Task: estimate the DFT (PBEsol) result for Au2NaK3Sb2 [Pm].
Answer: cell volume V 247.7 Å³ and number of formula units Z 1

Task: estimate the hybrid DFT (HSE06) result for MnHgMg2Te4 [P3m1] (remark: not the ground state).
Answer: cell volume V 271.4 Å³, number of formula units Z 1 and volume per atom 33.92 Å³

Q: What does PBE+U give for Mn2InRbF10 [Pmma]?
A: The cell volume V is 397.0 Å³, the number of atoms in the cell is 28 and the volume per atom is 14.18 Å³.

Task: estimate the hybrid DFT (HSE06) result for alpha-BiB3O6 [C2].
Answer: cell volume V 237.2 Å³, number of atoms in the cell 20 and volume per atom 11.86 Å³

Task: estimate the B3LYP result for Mn4Be3Si3O12S [P-43n].
Answer: cell volume V (Z = 2) 577.3 Å³ and volume per atom 12.55 Å³

Task: estimate the PET-OMat-S (machine-learned potential) result for Co3GaNb2 [P6_3/mmc].
Answer: cell volume V 160.0 Å³, number of formula units Z 2 and volume per atom 13.34 Å³

Q: What does DFT (r2SCAN) give for beta-potassium silyl [Pnma]?
A: The cell volume V (20 atoms) is 316.8 Å³.

Task: estimate the GFN1-xTB (tight binding) result for beta-trisilicon tetranitride [P6_3/m].
Answer: cell volume V (Z = 2) 158.6 Å³

Task: estimate the r2SCAN+U result for FeMg3O4 [I4/mmm].
Answer: cell volume V (Z = 2) 153.1 Å³ and volume per atom 9.570 Å³

Q: What does DFT (PBEsol) give for PdZr2P3 [P-4m2]?
A: The cell volume V is 100.6 Å³, the number of atoms in the cell is 6 and the volume per atom is 16.76 Å³.

Q: What does SevenNet-l3i5 (machine-learned potential) give for Zn2RbCsI6 [Cm]?
A: The cell volume V is 1001 Å³ and the number of formula units Z is 2.

Q: What does DFT (PBE) give for TiTaCo2 [P4/mmm]?
A: The cell volume V is 54.02 Å³ and the number of formula units Z is 1.